Computed values

When AcBiPa2O8 (space group Pmmm) is calculated with HSE06, the theoretical band gap is 3.2 eV.

When the K3As(10-10) surface (space group P63/mmc) (outermost layer half a plane of K, subsurface K2As) is calculated with r2SCAN+rVV10, the specific surface energy is 0.3 J m-2.